r2SCAN+rVV10 gives AlAsO4(01-12)/ScTaO4(010) a shortest distance across the interface of 1.89 Å.

DFT (r2SCAN) predicts that ScMnPt2 (P4/mmm) has a magnitude of the Mn spin magnetic moment with spin-orbit coupling of 4.00 μB.

r2SCAN+rVV10 gives orthorhombic Ca5CAs2 (Pmc2_1) a theoretical Eg of 0.18 eV.

r2SCAN+rVV10 predicts that tetragonal MnLaSb2 (P4/nmm) has a stiffness coefficient c11 of 120 GPa, a stiffness coefficient c12 of 49.1 GPa, a stiffness coefficient c13 of 37.8 GPa, a stiffness coefficient c33 of 106 GPa, a stiffness coefficient c44 of 40.2 GPa and a stiffness coefficient c66 of 56.2 GPa.